Task: estimate the r²SCAN+SOC result for AgTaNb2W4 (space group C2/m).
Answer: volume of the unit cell 267.7 Å³ and number of formula units Z 2

Task: estimate the HSE06 result for La8Se11S (space group Pm).
Answer: cell volume V 557.1 Å³, number of atoms in the cell 20 and volume per atom 27.86 Å³